Simulation summary

* Sc₄SbS₂ (space group Cmcm, #63), -3% (001) biaxial strain: r2SCAN maximum first-shell bond length around antimony 2.922 Å, relative change in the (001) interplanar spacing 2.912 %